DFT results

Compound & Symmetry & System & Functional & Remark & Result \\
\hline
Ba2Nb2O7 & Cmc21 & Ba vacancy, site 4a at 0 0.05 0 & r²SCAN with HSE06 band edges & - & ε(2+/+) − Ev 0.65 eV; Ec − ε(2+/+) 3.61 eV; ε(+/0) − Ev 1.08 eV; Ec − ε(+/0) 3.18 eV; ε(0/2-) − Ev 1.22 eV; Ec − ε(0/2-) 3.04 eV \\
Rb₃PmHo₂Se₆ & C2/m & - & HSE06 & 4f levels left out & calculated smallest direct band-gap energy Eg,dir 3.19 eV \\
TmCo2Ga3 & Cmcm & - & r²SCAN & 4f moments left out & maximum on-site magnetic moment 0.79 Bohr magnetons; μ_0M_s 0.00 T; absolute spin polarisation at the Fermi level 0.00 %; energetic preference for ferromagnetism over the lowest-lying alternative ordering -10 meV per magnetic atom \\
CsK₂PdF₅ & P4/mbm & - & r²SCAN & - & square root of the per-axis mean-square displacement (MSD) of Cs at 0 K 0.047 Å; square root of the per-axis mean-square displacement (MSD) of K at 0 K 0.060 Å; square root of the per-axis mean-square displacement (MSD) of Pd at 0 K 0.040 Å; square root of the per-axis mean-square displacement (MSD) of F at 0 K 0.074 Å \\
olivine-type Mg₂GeS₄ & - & F substitutional on S, site 8d at 0.17 0.52 0.25, in the growth that favours it most & r²SCAN with HSE06 band edges & further charges may be stable & formation energy with the Fermi level at midgap 1.70 eV \\
ZrNiAg & P4/nmm & - & r²SCAN & - & density of states at the Fermi energy 0.35 per eV per atom \\
MgCu4Zn & F-43m & - & r²SCAN & - & density of states at the Fermi energy 0.37 per eV per atom \\
Fe6GeTe6S2 & C222 & - & r²SCAN & - & cell volume per atom 26.1 Å3/atom \\
MnPd & Pm-3m & - & revTPSS & - & formation energy per atom -0.34 eV atom⁻¹ \\
LuCuZrS₄ & Imma & - & r²SCAN & - & first-neighbor distance r(Cu–S) 2.31 Å; first-neighbor distance r(Zr–S) 2.56 Å; first-neighbor distance r(Lu–S) 2.65 Å \\
Nb₂Cr & I4/mcm & - & MACE-MPA-0 (machine-learned potential) & - & softest optical mode frequency at q = 0 (negative if unstable) 12.63 cm-1 \\
RhPt & I4₁/amd & - & PET-OMat-S (machine-learned potential) & - & softest optical mode frequency at q = 0 (negative if unstable) 120.1 cm-1 \\
Ra₂CoNbO₆ & I4/mmm & - & r²SCAN+U & - & mean Co spin moment together with the spin it induces in its surroundings 4 Bohr magnetons \\
cesium hydrogen sulfide & I4/m & - & r²SCAN with spin–orbit coupling & - & spin-splitting energy ΔE (VB) 0.00 meV; linear-in-k valence-band spin-splitting parameter 0.00 eV Å; conduction-band spin splitting 0.00 meV; linear spin-splitting coefficient of the conduction band 0.00 eV Å \\
Ba₂AuP & Fm3̄m & - & r²SCAN+rVV10 & - & stiffness coefficient c11 87.3 GPa; stiffness coefficient c12 22.2 GPa; stiffness coefficient c44 21.3 GPa \\
Ir4Zn3Ga & I4/mmm & - & r²SCAN & - & shear modulus G 105 GPa; Young's modulus 276 GPa; Poisson ratio (ν) 0.31; density 15.8 g/cm^3; inverse volume compressibility 237 GPa; A^U 0.24 \\
Ag₆In₃Ga₂ & P1̄ & - & r²SCAN & - & 4d orbital population per Ag atom (occupied states) 9.8; Ag 4d-band center vs. EF (occupied states) -5.23 eV; 5s orbital population per In atom (occupied states) 1.3; In 5s-band center vs. EF (occupied states) -5.40 eV; 5p orbital population per In atom (occupied states) 2.1; In 5p-band center vs. EF (occupied states) -3.38 eV \\
CaYGa₂ & P4/mmm & - & r²SCAN & - & formation energy per atom -0.57 eV atom⁻¹ \\
V3S4 & P63/m & at 300 K & r²SCAN & - & median group speed of heat-carrying modes in the direction of poorest heat conduction 2.3 km/s; κ-weighted median phonon lifetime for transport along the least conductive direction 15 ps \\
CaSc₂TiO₆ & R3̄ & - & SevenNet-0 (machine-learned potential) & without LO-TO splitting & highest Γ-point phonon frequency 611 cm-1 \\
CdAl₄As₄S & R3m & - & HSE06 & - & calculated smallest direct band-gap energy Eg,dir 2.38 eV; calculated electronic band gap Eg with SOC included 2.16 eV \\
MoIr₃ & P6₃/mmc & In substitutional on Ir, 1 in 18 & rev-vdW-DF2 & doubtful: it includes the strain energy of another functional's geometry & substitution energy 1.77 eV \\
TiBe12 & I4/mmm & - & r²SCAN & - & first-neighbor distance r(Be–Be) 2.08 Å; first-neighbor distance r(Ti–Be) 2.57 Å \\
V₂RuGe & Ama2 & - & r²SCAN & metallic, and in good metals electrons carry most of the heat & B/G ratio 1.87; longitudinal elastic wave velocity (vl) 6.62 km/s; shear sound velocity 3.70 km/s; mean sound speed 4.12 km/s; T_Debye 518 K; minimum lattice thermal conductivity 1.4 W/(m·K) \\